- rhombohedral RhAsSe (R-3, #148): r2SCAN+rVV10 net moment 0.00 μB/formula unit
- orthorhombic MnFe2Co2 (Imm2, #44): GGA-PBEsol (remark: doubtful; another spin order may be lower) net moment 3.29 μB/formula unit
- orthorhombic MoO2F2 (Fmm2, #42): r2SCAN+rVV10 net moment 0.00 μB/formula unit
- HfCu2Si2 (I4/mmm): GGA-PBEsol net moment 0.00 μB/formula unit
- tetragonal CaBePH (P4/nmm, #129): HSE06 net moment 0.00 μB/formula unit
- orthorhombic RbMn2P2H (Cmcm, #63): r²SCAN net moment 0.00 μB/formula unit
- K2HfCl6 (Fm-3m): r2SCAN+rVV10 net moment 0.00 μB/formula unit
- monoclinic CuBeGaSe3 (P2_1, #4): r2SCAN+rVV10 net moment 0.00 μB/formula unit
- monoclinic SrCaLaBiO6 (P2_1, #4): r2SCANh net moment 0.00 μB/formula unit
- triclinic CaCd15Ge15SiAs32 (P1, #1): HSEsol net moment 0.00 μB/formula unit
- orthorhombic Lu5Cr2B2C5 (Cmmm, #65): GGA-PBE net moment 0.00 μB/formula unit
- cubic K2PoI6 (Fm-3m, #225): r2SCAN+rVV10 net moment 0.00 μB/formula unit
- orthorhombic FePt2Co (Pmmm, #47): vdW-DF-cx (remark: another spin order may be lower) net moment 5.54 μB/formula unit
- monoclinic Co2Mn5VO12 (C2/m, #12): PBE+U (remark: another spin order may be lower) net moment 26.0 μB/formula unit
- KGeTe2 (P-421c): GGA-PBEsol net moment 0.00 μB/formula unit
- tetragonal BaH2 (P4/nmm, #129): r2SCAN+rVV10 net moment 0.00 μB/formula unit
- monoclinic SeO4 (C2/c, #15): rev-vdW-DF2 (remark: not the ground state) net moment 2.0 μB/formula unit
- triclinic BaYZr2O5N (P1, #1): r²SCAN net moment 0.00 μB/formula unit
- monoclinic Na3PdO4 (P2/c, #13): r²SCAN net moment 1.00 μB/formula unit
- orthorhombic Mn2Cu2In3 (Pnma, #62): r²SCAN (remark: the magnetic order is undecided) net moment 0.00 μB/formula unit
- tetragonal Cs2OsBr2Cl4 (I4/mmm, #139): r2SCAN+rVV10 net moment 0.00 μB/formula unit
- rhombohedral Ca2NBr (R-3m, #166): HSE06 net moment 0.00 μB/formula unit
- tetragonal NiPtS2 (P4_1, #76): r2SCAN+rVV10 net moment 0.00 μB/formula unit
- cubic TlTcO3 (Pm-3m, #221): r²SCAN net moment 0.00 μB/formula unit